First-principles data

With the study of a defect in HSE06 (with r2SCAN's lattice and size correction), we obtain for the N vacancy (V(N)) in ZnGa₂GeN₄ [No. 121] a defect's donor level by HSE06, below the conduction-band bottom of 0.23 eV and a defect's deepest level by HSE06, from the nearer band edge of 0.29 eV.

Calculations on a Mn-on-Mg substitution (Mn(Mg)) in Mg₅CdS₆ [No. 12] with the study of a defect in HSE06 (with r2SCAN's lattice and size correction) yield a defect's donor level by HSE06, below the conduction-band bottom of 2.66 eV and a defect's deepest level by HSE06, from the nearer band edge of 0.41 eV.

With the study of a defect in HSE06 (with r2SCAN's lattice and size correction), we obtain for Al on Ti's site in DyTiSbO6 [P312] (remark: 4f levels left out) a defect's donor level by HSE06, below the conduction-band bottom of 4.02 eV, a defect's acceptor level by HSE06, above the valence-band top of 0.91 eV and a defect's deepest level by HSE06, from the nearer band edge of 0.91 eV.

Calculations on a vanadium-on-Si substitution in alpha-quartz silicon(IV) oxide [No. 154] with the study of a defect in HSE06 (with r2SCAN's lattice and size correction) yield a defect's donor level by HSE06, below the conduction-band bottom of 5.06 eV, a defect's acceptor level by HSE06, above the valence-band top of 4.76 eV and a defect's deepest level by HSE06, from the nearer band edge of 3.05 eV.